Simulation summary

Q: What does HSE06 give for Sr3CaO4 (Pm-3m)?
A: The formation energy is -2.8 eV atom⁻¹.

Q: What does r2SCAN give for Sc$_{2}$MoRu$_{5}$B$_{2}$ (No. 127)?
A: The formation energy is -0.5 eV atom⁻¹.

Q: What does PET-OMat-S (machine-learned potential) give for V$_{2}$Fe$_{3}$Ni$_{3}$ (No. 47)?
A: The formation energy is -0.2 eV atom⁻¹.

Q: What does HSE06 give for MoTi$_{3}$N$_{4}$ (No. 47) (remark: doubtful: it includes the strain energy of another functional's geometry)?
A: The formation energy is -1.4 eV atom⁻¹.

Task: estimate the PBEsol result for SrY$_{2}$Se$_{4}$ (No. 227).
Answer: formation energy -1.9 eV atom⁻¹

Task: estimate the r²SCAN+rVV10 result for a statistically disordered mixed crystal of Bi$_{2}$Te$_{2}$Se$_{0.4}$S$_{0.6}$ (No. 166).
Answer: formation energy -0.3 eV atom⁻¹

Q: What does vdW-DF2 give for PbCdSnS$_{3}$ (No. 156)?
A: The formation energy is -0.6 eV atom⁻¹.

Task: estimate the r²SCAN+rVV10 result for Cs$_{2}$Ce$_{3}$S$_{6}$ (No. 12).
Answer: formation energy -2.1 eV atom⁻¹

Q: What does r2SCAN give for Mg$_{3}$Au$_{4}$Zn$_{7}$ (No. 12)?
A: The formation energy is -0.3 eV atom⁻¹.

Q: What does r²SCAN+SOC give for BaCaZn$_{2}$In$_{2}$ (No. 164)?
A: The formation energy is -0.5 eV atom⁻¹.

Task: estimate the MACE-MPA-0 (machine-learned potential) result for TiNi2Si2 (I4/mmm).
Answer: formation energy -0.7 eV atom⁻¹

Q: What does r²SCAN+D3 give for CaSi2B2O8 (Pnma)?
A: The formation energy is -3.0 eV atom⁻¹.

Task: estimate the r²SCAN+rVV10 result for Li$_{2}$IBr (No. 156).
Answer: formation energy -1.5 eV atom⁻¹

Q: What does r2SCAN give for Rh$_{2}$SnSb (No. 31)?
A: The formation energy is -0.6 eV atom⁻¹.

Task: estimate the optB86b-vdW result for Y$_{4}$AgZn (No. 123) (remark: doubtful: it includes the strain energy of another functional's geometry).
Answer: formation energy -0.2 eV atom⁻¹

Task: estimate the r²SCAN+rVV10 result for Au$_{2}$O(SeO$_{3}$)$_{2}$ (No. 32).
Answer: formation energy -0.5 eV atom⁻¹

Task: estimate the r2SCAN result for CaMnOSe (No. 29).
Answer: formation energy -2.1 eV atom⁻¹

Task: estimate the SCAN+rVV10 result for Hf$_{2}$ZrTiS$_{4}$Se$_{4}$ (No. 1).
Answer: formation energy -1.6 eV atom⁻¹

Task: estimate the r²SCAN+rVV10 result for Ca2Y3Bi3 (P63/mcm).
Answer: formation energy -0.9 eV atom⁻¹

Q: What does r²SCAN+rVV10 give for Ca6S5Te (C2/m)?
A: The formation energy is -2.4 eV atom⁻¹.

Task: estimate the LDA result for Ga$_{3}$B$_{2}$P$_{5}$ (No. 44) (remark: doubtful: it includes the strain energy of another functional's geometry).
Answer: formation energy -0.3 eV atom⁻¹

Task: estimate the r2SCAN result for Ca$_{2}$LaGa$_{6}$ (No. 191).
Answer: formation energy -0.7 eV atom⁻¹

Q: What does r2SCAN give for Ti$_{6}$Ir$_{5}$Ga (No. 12)?
A: The formation energy is -0.9 eV atom⁻¹.

Q: What does r²SCAN+rVV10 give for C14H10O6S (P21/m)?
A: The formation energy is -0.4 eV atom⁻¹.